r2SCAN with spin–orbit coupling gives CB electrons in As₃NaZn₄ [R3̄m] (remark: The undoped crystal's own electrons and holes change the coefficient by 10 μV/K or more up to 10¹⁹ per cm³ at 600 K and up to 10¹⁹ at 900 K, and the second set's often at heavier doping and lower temperature too. Those values hang on the gap, and on giving electrons and holes the same relaxation time. r2SCAN usually makes a gap too narrow. HSE06 gives these bands a gap of 0.66 eV) a Seebeck coefficient (1e+18 cm⁻³ doping, 900 K) of -188 uV/K, a Seebeck coefficient (1e+19 cm⁻³ doping, 900 K) of -249 uV/K, a Seebeck coefficient (1e+20 cm⁻³ doping, 900 K) of -255 uV/K and a Seebeck coefficient (1e+21 cm⁻³ doping, 900 K) of -88 uV/K.

r2SCAN with spin–orbit coupling gives hole transport in Ag₃S₄Sb [I4̄2m] (remark: The undoped crystal's own electrons and holes change the coefficient by 10 μV/K or more up to 10¹⁹ per cm³ at 600 K and up to 10¹⁹ at 900 K, and the second set's often at heavier doping and lower temperature too. Those values, of which some even have their sign reversed, hang on the gap, and on giving electrons and holes the same relaxation time. r2SCAN usually makes a gap too narrow. HSE06 gives these bands a gap of 1.16 eV) a Seebeck coefficient (1e+18 cm⁻³ doping, 900 K) of -143 uV/K, a Seebeck coefficient (1e+19 cm⁻³ doping, 900 K) of 178 uV/K, a Seebeck coefficient (1e+20 cm⁻³ doping, 900 K) of 386 uV/K and a Seebeck coefficient (1e+21 cm⁻³ doping, 900 K) of 202 uV/K.

HSE06 with spin–orbit coupling predicts that holes in TiSn7O16 [Immm] has a Seebeck coefficient (1e+18 cm⁻³ doping, 900 K) of 692 uV/K, a Seebeck coefficient (1e+19 cm⁻³ doping, 900 K) of 494 uV/K, a Seebeck coefficient (1e+20 cm⁻³ doping, 900 K) of 298 uV/K and a Seebeck coefficient (1e+21 cm⁻³ doping, 900 K) of 119 uV/K.

r2SCAN with spin–orbit coupling predicts that electrons in HgCdTe2 [Pmn21] (remark: The undoped crystal's own electrons and holes change the coefficient by 10 μV/K or more up to 10¹⁸ per cm³ at 600 K and up to 10¹⁸ at 900 K, and the second set's often at heavier doping and lower temperature too. Those values hang on the gap, and on giving electrons and holes the same relaxation time. r2SCAN usually makes a gap too narrow. HSE06 gives these bands a gap of 0.45 eV) has a Seebeck coefficient (1e+18 cm⁻³ doping, 900 K) of -107 uV/K and a Seebeck coefficient (1e+19 cm⁻³ doping, 900 K) of -107 uV/K.

HSE06 with spin–orbit coupling predicts that CB electrons in Li₄Nb₃O₁₂Ta [R3] has a Seebeck coefficient (1e+18 cm⁻³ doping, 900 K) of -828 uV/K, a Seebeck coefficient (1e+19 cm⁻³ doping, 900 K) of -629 uV/K, a Seebeck coefficient (1e+20 cm⁻³ doping, 900 K) of -431 uV/K and a Seebeck coefficient (1e+21 cm⁻³ doping, 900 K) of -233 uV/K.

HSE06 with spin–orbit coupling gives hole transport in fluoro-tremolite Ca₂F₂Mg₅O₂₂Si₈ a Seebeck coefficient (1e+18 cm⁻³ doping, 900 K) of 773 uV/K, a Seebeck coefficient (1e+19 cm⁻³ doping, 900 K) of 575 uV/K, a Seebeck coefficient (1e+20 cm⁻³ doping, 900 K) of 376 uV/K and a Seebeck coefficient (1e+21 cm⁻³ doping, 900 K) of 178 uV/K.

HSE06 gives electrons in TmAgSi [P-62m] a Seebeck coefficient (1e+18 cm⁻³ doping, 900 K) of -12 uV/K, a Seebeck coefficient (1e+19 cm⁻³ doping, 900 K) of -13 uV/K, a Seebeck coefficient (1e+20 cm⁻³ doping, 900 K) of -18 uV/K and a Seebeck coefficient (1e+21 cm⁻³ doping, 900 K) of -39 uV/K.

r2SCAN with spin–orbit coupling gives electrons in Ag2GaBSe4 [I-4] a Seebeck coefficient (1e+18 cm⁻³ doping, 900 K) of -385 uV/K, a Seebeck coefficient (1e+19 cm⁻³ doping, 900 K) of -199 uV/K and a Seebeck coefficient (1e+20 cm⁻³ doping, 900 K) of -76 uV/K.

r2SCAN with spin–orbit coupling gives CB electrons in BaNi₂S₄ [P2₁/m] (remark: The undoped crystal's own electrons and holes change the coefficient by 10 μV/K or more up to 10¹⁸ per cm³ at 600 K and up to 10¹⁹ at 900 K, and the second set's often at heavier doping and lower temperature too. Those values hang on the gap, and on giving electrons and holes the same relaxation time. r2SCAN usually makes a gap too narrow. HSE06 gives these bands a gap of 1.95 eV) a Seebeck coefficient (1e+18 cm⁻³ doping, 900 K) of -345 uV/K, a Seebeck coefficient (1e+19 cm⁻³ doping, 900 K) of -442 uV/K, a Seebeck coefficient (1e+20 cm⁻³ doping, 900 K) of -326 uV/K and a Seebeck coefficient (1e+21 cm⁻³ doping, 900 K) of -135 uV/K.

r2SCAN with spin–orbit coupling predicts that hole transport in B₃InO₉Sr₃ [R3̄] (remark: The holes are so heavy that they may hop rather than move in bands, which the calculation assumes) has a Seebeck coefficient (1e+18 cm⁻³ doping, 900 K) of 857 uV/K, a Seebeck coefficient (1e+19 cm⁻³ doping, 900 K) of 659 uV/K, a Seebeck coefficient (1e+20 cm⁻³ doping, 900 K) of 460 uV/K and a Seebeck coefficient (1e+21 cm⁻³ doping, 900 K) of 259 uV/K.

HSE06 with spin–orbit coupling predicts that hole transport in spinel zinc thioaluminate has a Seebeck coefficient (1e+18 cm⁻³ doping, 900 K) of 786 uV/K, a Seebeck coefficient (1e+19 cm⁻³ doping, 900 K) of 588 uV/K, a Seebeck coefficient (1e+20 cm⁻³ doping, 900 K) of 389 uV/K and a Seebeck coefficient (1e+21 cm⁻³ doping, 900 K) of 192 uV/K.

HSE06 with spin–orbit coupling gives electrons in Tl3VS4 [I-43m] a Seebeck coefficient (1e+18 cm⁻³ doping, 900 K) of -799 uV/K, a Seebeck coefficient (1e+19 cm⁻³ doping, 900 K) of -601 uV/K, a Seebeck coefficient (1e+20 cm⁻³ doping, 900 K) of -404 uV/K and a Seebeck coefficient (1e+21 cm⁻³ doping, 900 K) of -218 uV/K.

r2SCAN with spin–orbit coupling predicts that CB electrons in AgK₂NbS₄ [Fddd] has a Seebeck coefficient (1e+18 cm⁻³ doping, 900 K) of -783 uV/K, a Seebeck coefficient (1e+19 cm⁻³ doping, 900 K) of -585 uV/K, a Seebeck coefficient (1e+20 cm⁻³ doping, 900 K) of -386 uV/K and a Seebeck coefficient (1e+21 cm⁻³ doping, 900 K) of -188 uV/K.

HSE06 with spin–orbit coupling gives hole transport in Ca₄N₄Ti [P1̄] a Seebeck coefficient (1e+18 cm⁻³ doping, 900 K) of 777 uV/K, a Seebeck coefficient (1e+19 cm⁻³ doping, 900 K) of 579 uV/K, a Seebeck coefficient (1e+20 cm⁻³ doping, 900 K) of 381 uV/K and a Seebeck coefficient (1e+21 cm⁻³ doping, 900 K) of 193 uV/K.

r2SCAN with spin–orbit coupling gives CB electrons in Ga₃LaO₇Sr [Cmm2] a Seebeck coefficient (1e+18 cm⁻³ doping, 900 K) of -521 uV/K, a Seebeck coefficient (1e+19 cm⁻³ doping, 900 K) of -325 uV/K and a Seebeck coefficient (1e+20 cm⁻³ doping, 900 K) of -146 uV/K.

r2SCAN with spin–orbit coupling predicts that CB electrons in Bi₃O₇Sb [P1̄] has a Seebeck coefficient (1e+18 cm⁻³ doping, 900 K) of -698 uV/K, a Seebeck coefficient (1e+19 cm⁻³ doping, 900 K) of -500 uV/K, a Seebeck coefficient (1e+20 cm⁻³ doping, 900 K) of -303 uV/K and a Seebeck coefficient (1e+21 cm⁻³ doping, 900 K) of -119 uV/K.

r2SCAN with spin–orbit coupling gives CB electrons in double perovskite CdO₆Sr₂Te a Seebeck coefficient (1e+18 cm⁻³ doping, 900 K) of -524 uV/K, a Seebeck coefficient (1e+19 cm⁻³ doping, 900 K) of -328 uV/K and a Seebeck coefficient (1e+20 cm⁻³ doping, 900 K) of -148 uV/K.

HSE06 with spin–orbit coupling predicts that CB electrons in As₂BaF₈ [C2/m] has a Seebeck coefficient (1e+18 cm⁻³ doping, 900 K) of -748 uV/K, a Seebeck coefficient (1e+19 cm⁻³ doping, 900 K) of -550 uV/K, a Seebeck coefficient (1e+20 cm⁻³ doping, 900 K) of -352 uV/K and a Seebeck coefficient (1e+21 cm⁻³ doping, 900 K) of -158 uV/K.

HSE06 with spin–orbit coupling predicts that holes in Sr2AlO3F [P4/nmm] has a Seebeck coefficient (1e+18 cm⁻³ doping, 900 K) of 688 uV/K, a Seebeck coefficient (1e+19 cm⁻³ doping, 900 K) of 490 uV/K, a Seebeck coefficient (1e+20 cm⁻³ doping, 900 K) of 292 uV/K and a Seebeck coefficient (1e+21 cm⁻³ doping, 900 K) of 105 uV/K.

HSE06 with spin–orbit coupling predicts that CB electrons in Ca₆Ge₂O [Fm3̄m] has a Seebeck coefficient (1e+18 cm⁻³ doping, 900 K) of -398 uV/K, a Seebeck coefficient (1e+19 cm⁻³ doping, 900 K) of -332 uV/K, a Seebeck coefficient (1e+20 cm⁻³ doping, 900 K) of -163 uV/K and a Seebeck coefficient (1e+21 cm⁻³ doping, 900 K) of -102 uV/K.

HSE06 with spin–orbit coupling gives electrons in TeO2 [C2/c] a Seebeck coefficient (1e+18 cm⁻³ doping, 900 K) of -648 uV/K, a Seebeck coefficient (1e+19 cm⁻³ doping, 900 K) of -451 uV/K, a Seebeck coefficient (1e+20 cm⁻³ doping, 900 K) of -261 uV/K and a Seebeck coefficient (1e+21 cm⁻³ doping, 900 K) of -117 uV/K.

HSE06 with spin–orbit coupling predicts that CB electrons in orthorhombic-I zirconium dioxide [Pbca] has a Seebeck coefficient (1e+18 cm⁻³ doping, 900 K) of -745 uV/K, a Seebeck coefficient (1e+19 cm⁻³ doping, 900 K) of -547 uV/K, a Seebeck coefficient (1e+20 cm⁻³ doping, 900 K) of -350 uV/K and a Seebeck coefficient (1e+21 cm⁻³ doping, 900 K) of -168 uV/K.

r2SCAN with spin–orbit coupling predicts that hole transport in Ag₂O₄Sr [I4₁/a] (remark: The undoped crystal's own electrons and holes change the coefficient by 10 μV/K or more up to 10¹⁹ per cm³ at 900 K, and the second set's often at heavier doping and lower temperature too. Those values hang on the gap, and on giving electrons and holes the same relaxation time. r2SCAN usually makes a gap too narrow. HSE06 gives these bands a gap of 2.47 eV; The holes are so heavy that they may hop rather than move in bands, which the calculation assumes) has a Seebeck coefficient (1e+18 cm⁻³ doping, 900 K) of 377 uV/K, a Seebeck coefficient (1e+19 cm⁻³ doping, 900 K) of 681 uV/K, a Seebeck coefficient (1e+20 cm⁻³ doping, 900 K) of 493 uV/K and a Seebeck coefficient (1e+21 cm⁻³ doping, 900 K) of 295 uV/K.

r2SCAN with spin–orbit coupling predicts that CB electrons in 2H-LiNbS₂ (remark: The undoped crystal's own electrons and holes change the coefficient by 10 μV/K or more up to 10¹⁹ per cm³ at 900 K, and the second set's often at heavier doping and lower temperature too. Those values hang on the gap, and on giving electrons and holes the same relaxation time. r2SCAN usually makes a gap too narrow. HSE06 gives these bands a gap of 1.14 eV) has a Seebeck coefficient (1e+18 cm⁻³ doping, 900 K) of -306 uV/K, a Seebeck coefficient (1e+19 cm⁻³ doping, 900 K) of -528 uV/K, a Seebeck coefficient (1e+20 cm⁻³ doping, 900 K) of -344 uV/K and a Seebeck coefficient (1e+21 cm⁻³ doping, 900 K) of -162 uV/K.

HSE06 predicts that CB electrons in DyPdSb [P6₃mc] has a Seebeck coefficient (1e+18 cm⁻³ doping, 900 K) of 1 uV/K, a Seebeck coefficient (1e+19 cm⁻³ doping, 900 K) of -1 uV/K, a Seebeck coefficient (1e+20 cm⁻³ doping, 900 K) of -19 uV/K and a Seebeck coefficient (1e+21 cm⁻³ doping, 900 K) of -86 uV/K.

HSE06 with spin–orbit coupling gives electrons in Ag3NSeO3 [R3c] a Seebeck coefficient (1e+18 cm⁻³ doping, 900 K) of -530 uV/K, a Seebeck coefficient (1e+19 cm⁻³ doping, 900 K) of -334 uV/K and a Seebeck coefficient (1e+20 cm⁻³ doping, 900 K) of -152 uV/K.

HSE06 with spin–orbit coupling gives CB electrons in lithium hydrogen difluoride (LiHF₂) [R3̄m] a Seebeck coefficient (1e+18 cm⁻³ doping, 900 K) of -598 uV/K, a Seebeck coefficient (1e+19 cm⁻³ doping, 900 K) of -401 uV/K, a Seebeck coefficient (1e+20 cm⁻³ doping, 900 K) of -210 uV/K and a Seebeck coefficient (1e+21 cm⁻³ doping, 900 K) of -68 uV/K.

r2SCAN with spin–orbit coupling predicts that electrons in Ba3Hf2S7 [I4/mmm] (remark: The undoped crystal's own electrons and holes change the coefficient by 10 μV/K or more up to 10¹⁸ per cm³ at 900 K, and the second set's often at heavier doping and lower temperature too. Those values hang on the gap, and on giving electrons and holes the same relaxation time. r2SCAN usually makes a gap too narrow. HSE06 gives these bands a gap of 1.49 eV) has a Seebeck coefficient (1e+18 cm⁻³ doping, 900 K) of -532 uV/K, a Seebeck coefficient (1e+19 cm⁻³ doping, 900 K) of -355 uV/K and a Seebeck coefficient (1e+20 cm⁻³ doping, 900 K) of -166 uV/K.

r2SCAN with spin–orbit coupling gives CB electrons in BeCd₃Se₄ [P4̄3m] a Seebeck coefficient (1e+18 cm⁻³ doping, 900 K) of -393 uV/K, a Seebeck coefficient (1e+19 cm⁻³ doping, 900 K) of -205 uV/K and a Seebeck coefficient (1e+20 cm⁻³ doping, 900 K) of -71 uV/K.

HSE06 with spin–orbit coupling gives CB electrons in K₃LiO₇P₂ [C222₁] a Seebeck coefficient (1e+18 cm⁻³ doping, 900 K) of -552 uV/K, a Seebeck coefficient (1e+19 cm⁻³ doping, 900 K) of -355 uV/K and a Seebeck coefficient (1e+20 cm⁻³ doping, 900 K) of -170 uV/K.

HSE06 with spin–orbit coupling predicts that hole transport in Be₂S₃Zn [Fdd2] has a Seebeck coefficient (1e+18 cm⁻³ doping, 900 K) of 730 uV/K, a Seebeck coefficient (1e+19 cm⁻³ doping, 900 K) of 532 uV/K, a Seebeck coefficient (1e+20 cm⁻³ doping, 900 K) of 336 uV/K and a Seebeck coefficient (1e+21 cm⁻³ doping, 900 K) of 155 uV/K.

HSE06 with spin–orbit coupling predicts that electrons in Sr2CaS3 [P-3m1] has a Seebeck coefficient (1e+18 cm⁻³ doping, 900 K) of -637 uV/K, a Seebeck coefficient (1e+19 cm⁻³ doping, 900 K) of -439 uV/K, a Seebeck coefficient (1e+20 cm⁻³ doping, 900 K) of -246 uV/K and a Seebeck coefficient (1e+21 cm⁻³ doping, 900 K) of -87 uV/K.